DFT results

Compound  Space group  Case  Functional  Result
LaWN3  R3c  temperature: 300, grain: 50  r2SCAN meta-GGA  share of the heat-carrying phonons' scattering that is by four-phonon collisions at 300 K by the Boltzmann equation in r2SCAN 6 %; free path beyond which half of the heat is carried at 300 K by the Boltzmann equation in r2SCAN 15.6 nm; share of the lattice thermal conductivity in r2SCAN at 300 K that is left in grains of 50 nm 68 %
rubidium indium molybdate (RbInMo2O8)  R-3, no. 148  temperature: 300  r2SCAN meta-GGA  share of the heat-carrying phonons' scattering that is by four-phonon collisions at 300 K by the Boltzmann equation in r2SCAN 29 %; free path beyond which half of the heat is carried at 300 K by the Boltzmann equation in r2SCAN 3.3 nm
half-Heusler AsCoTi  -  temperature: 300  r2SCAN meta-GGA  share of the heat-carrying phonons' scattering that is by four-phonon collisions at 300 K by the Boltzmann equation in r2SCAN 6 %; free path beyond which half of the heat is carried at 300 K by the Boltzmann equation in r2SCAN 53.0 nm
Be2ThSe4  Cccm  temperature: 300, grain: 50  r2SCAN meta-GGA  share of the heat-carrying phonons' scattering that is by four-phonon collisions at 300 K by the Boltzmann equation in r2SCAN 3 %; free path beyond which half of the heat is carried at 300 K by the Boltzmann equation in r2SCAN 42.2 nm; share of the lattice thermal conductivity in r2SCAN at 300 K that is left in grains of 50 nm 51 %